Calculations on fluorine replacing oxygen in BaAl2(P2O7)2 (P-1) (site 2i at 0.23 0.64 0.98) with r²SCAN with HSE06 band edges yield an ε(+/−) − Ev of 4.09 eV and an Ec − ε(+/−) of 3.38 eV. With DFT-HSE06, we obtain for the hydrogen self-interstitial in Ba2NH (R-3m) an ε(+/−) − Ev of 1.72 eV and an Ec − ε(+/−) of 0.26 eV.